Computed values

Formula	Symmetry	Case	Theory	Result
VInO₂	R-3m	-	MACE-MPA-0 (machine-learned potential)	min. optical phonon freq. at Γ (imag. as negative) 51.34 cm-1
Zn₃Al	I4/mmm	-	DFT-r2SCAN	min. optical phonon freq. at Γ (imag. as negative) 115.9 cm-1; 300 K lattice-scattering resistivity in the basal plane 4.398 micro-ohm cm; ρ_ph(300 K) along c 4.867 micro-ohm cm; electron-phonon coupling constant λ 0.511; 300 K electron mean free path 13.79 nm
Cr₃Si	Fm-3m	at the lattice parameters of Co₃Si	MACE-MPA-0 (machine-learned potential)	min. optical phonon freq. at Γ (imag. as negative) 179.6 cm-1
TiV₂Ga₃	Cmmm	-	PET-OMAD-S (machine-learned potential)	min. optical phonon freq. at Γ (imag. as negative) 166.7 cm-1
Ba2AuCu	R3m	-	HSEsol	min. optical phonon freq. at Γ (imag. as negative) 48.22 cm-1
ordered BaSe₀.₂₅Te₀.₇₅	Cmmm	-	SevenNet-0 (machine-learned potential)	min. optical phonon freq. at Γ (imag. as negative) -68.80 cm-1
In₃BN₂P₂	P-4m2	+0.75% (001) biaxial strain	DFT-HSE06	min. optical phonon freq. at Γ (imag. as negative) 77.55 cm-1
ZrNbSb	I4/mmm	-	DFT-r2SCAN	min. optical phonon freq. at Γ (imag. as negative) 88.92 cm-1
TaW₃Mo₄	Pmmm	at the lattice parameters of TaNb₃Mo₄	DFT-PBEsol	min. optical phonon freq. at Γ (imag. as negative) 94.20 cm-1
EuLaPd₂Sb₂	P-3m1	-	HISS	min. optical phonon freq. at Γ (imag. as negative) 54.22 cm-1
K₂CdF₆	Fm-3m	-	DFT-HSE06	min. optical phonon freq. at Γ (imag. as negative) -249.1 cm-1
KLaHf₂O₆	Amm2	-	PET-OMat-S (machine-learned potential)	min. optical phonon freq. at Γ (imag. as negative) -26.16 cm-1